Simulation summary

formula & space group & theory & result \\
\hline
Na4H4ClF7 & Cm & GGA-PBEsol & unit-cell volume 391.9 Å³; number of formula units Z 2 \\
Ni2 O5 Zr1 & P2$_{1}$/c & r2SCAN+U & unit-cell volume (Z = 8) 668.8 Å³ \\
Ba2 Ga1 Mg3 & R$\bar{3}$m & r²SCAN & unit-cell volume (hexagonal axes, Z = 3) 559.1 Å³ \\
Cu & R-3m & OFR2 & unit-cell volume (hexagonal axes, 9 atoms) 101.9 Å³ \\
O5 Ru1 Ti2 & Pmn2$_{1}$ & r2SCAN+U & unit-cell volume (Z = 10) 856.8 Å³ \\
Pt1 Se1 Te1 & C2/m & rVV10 & unit-cell volume 294.5 Å³; number of atoms in the cell 12 \\
H2 Li3 O16 P4 V2 & P1 & r2SCAN+U & unit-cell volume 275.9 Å³; number of atoms in the cell 27; volume per atom 10.22 Å³ \\
AcPd2Al3 & Cmcm & r²SCAN & unit-cell volume (24 atoms) 472.1 Å³ \\